Simulation summary

3R-tungsten(IV) sulfide; rev-vdW-DF2; a 3.174 angstrom; c-axis lattice parameter 18.53 angstrom; volumetric mass density 7.641 g/cm3; mean distance to the closest neighbouring atom 2.417 angstrom [observed: a = 3.16, c = 18.45 Å (3R), density 7.73 g/cm³ (3R)]
juangodoyite Na2Cu(CO3)2 [P21/c]; r²SCAN+U; Curie–Weiss temperature 9.2 K
triclinic KGaSe3 [P1]; r²SCAN+rVV10; occupied Se 4p band center relative to the valence band maximum -2.29 eV
trigonal FeGaRuO6 [P-31c]; r²SCAN+U (remark: metallic, and in good metals electrons carry most of the heat); bulk-to-shear modulus ratio 2.13; compressional wave velocity 7.32 km/s; S-wave velocity VS 3.93 km/s; mean sound speed 4.39 km/s; TD 602 K; κ_min 1.8 W/(m·K)
orthorhombic Sc4Mg2Zr [Cmmm]; r²SCAN; Curie–Weiss temperature 126 K
tetragonal strontium yttrium tantalate [I4/m]; r²SCAN; average atomic basin volume of strontium from Bader analysis 17.0 Å^3; average atomic basin volume of yttrium from Bader analysis 11.8 Å^3; average atomic basin volume of tantalum from Bader analysis 8.8 Å^3; average atomic basin volume of oxygen from Bader analysis 14.4 Å^3
HgAsO2 [P21/c], gap: G0W0, wavelength: 193, period: 100, width: 30, height: 150; r²SCAN+rVV10 with the gap of G0W0@r²SCAN, with independent particles; film n at 193 nm 2.57; thin-film extinction coefficient (k) at λ = 193 nm 1.46
monoclinic Tl3La2HoS6 [C2/m]; r²SCAN+rVV10 shifted to the HSE06 gap (remark: 4f levels left out); calculated absorption onset relative to the band gap 0.92 eV; E_onset (direct absorption, α = 10/μm) 3.82 eV; direct optical absorption coefficient α at λ = 589 nm 0.00 per μm; ideal solar cell efficiency η (thickness L = 0.5 μm, direct absorption) 2.1 %
LaRh3BP [Cmcm]; r²SCAN; small-sphere absorption in water over the 400–700 nm range 13 μm²/μm³; small-sphere absorption in water over the 700–1350 nm range 4.9 μm²/μm³
trigonal ScTi3Sn2C2 [P3m1]; r²SCAN; average atomic basin volume of scandium from Bader analysis 10.7 Å^3; average atomic basin volume of titanium from Bader analysis 10.0 Å^3; average atomic basin volume of tin from Bader analysis 27.4 Å^3; average atomic basin volume of carbon from Bader analysis 14.7 Å^3
tetragonal BeCN2 [I-42d], point defect V(Be), in equilibrium with the phases into which the crystal would decompose; r²SCAN with HSE06 band edges; formation energy at the VBM for charge state +2 3.98 eV; formation energy at the VBM for charge state +1 4.45 eV; formation energy at the VBM for charge state -1 5.72 eV; formation energy at the VBM for charge state -2 8.11 eV
tetragonal calcium hydride iodide [P4/nmm], at 300 K; r²SCAN+rVV10; median vg of heat-carrying phonons along the κ_max direction 1.8 km/s; median lifetime of heat-carrying phonons along the direction of highest thermal conductivity 16 ps
SrMnO2Cl [Cmcm]; r²SCAN+U; CBM effective mass 2.60 m0
tetragonal InGa2Bi3 [I-4m2]; HSE06; calculated energy band gap 0.00 eV
orthorhombic Pd3Hg5Te [Pnma]; r²SCAN+rVV10; incompressibility 89 GPa
SiGe (Ge content 78.125%)/SiSn (Sn content 9.375%) on a (001) Si0.5Ge0.5 substrate; HSE06 + spin-orbit coupling; calculated band gap of Si0.21875Ge0.78125 0.832 eV; calculated band gap of Si0.90625Sn0.09375 0.839 eV